DFT results

r2SCAN gives monoclinic InGaAsSb (Cc, No. 9) a cell volume (16 atoms) of 456.0 Å³ and a volume per atom of 28.50 Å³.
r2SCAN predicts that rhombohedral Li4CeNp3S8 (R-3m, No. 166) has a cell volume (hexagonal axes) of 1054 Å³ and a number of atoms in the cell of 48.
rev-vdW-DF2 gives rhombohedral CuAsSeTe (R-3m, No. 166) a volume of the conventional unit cell (hexagonal axes, Z = 6) of 554.7 Å³ and a volume per atom of 23.11 Å³.
PBEsol predicts that hexagonal MoPt7 (P-6m2, No. 187) has a unit cell volume (8 atoms) of 120.4 Å³.
PBEsol gives trigonal ZnSiSe (P3m1, No. 156) a unit cell volume (Z = 1) of 53.52 Å³.
PET-OMAD-S (machine-learned potential) gives tetragonal Ru3Al5 (I4mm, No. 107) a volume of the conventional unit cell of 223.8 Å³ and a number of formula units Z of 2.
r2SCAN gives Sn2Si3Ge11 (Pm) a unit cell volume of 378.6 Å³ and a number of formula units Z of 1.
r2SCAN predicts that monoclinic KFeSe2 (C2/c, No. 15) has a unit cell volume of 448.1 Å³ and a number of formula units Z of 4.
vdW-DF2 gives Hf2Au (I4/mmm) a cell volume V of 131.6 Å³, a number of formula units Z of 2 and a volume per atom of 21.94 Å³.
PBEsol predicts that Ce3Ni2B2N3 (I4/mmm) has a unit cell volume of 250.3 Å³ and a number of atoms in the cell of 20.
r2SCAN+U predicts that monoclinic BeW2F8 (C2, No. 5) has a conventional cell volume of 334.2 Å³ and a number of atoms in the cell of 22.
r2SCAN+rVV10 predicts that orthorhombic Rb4MgHgF8 (Cmmm, No. 65) has a unit-cell volume of 498.1 Å³, a number of formula units Z of 2 and a volume per atom of 17.79 Å³.